First-principles data

At the MACE-MPA-0 (machine-learned potential) level, K3Ag3Bi2 in P-6m2 shows a conventional cell volume of 261.6 Å³, a number of atoms in the cell of 8 and a volume per atom of 32.69 Å³.